Calculated properties

Mg4Co6O13 (Fmm2) was studied in PBE+U, where its net moment equals 0.00 μB/formula unit.
SrMg2Ni9 (R-3m) was studied in r2SCAN, where its net magnetic moment equals 3.91 μB/formula unit.
Li3MgGe5 (Amm2) was studied in r2SCAN, where its magnetic moment per formula unit equals 0.00 μB.
Within r2SCAN, Ru8Al3Ge4Si3 (P4mm) is found to have a total magnetization per formula unit of 0.00 Bohr magnetons.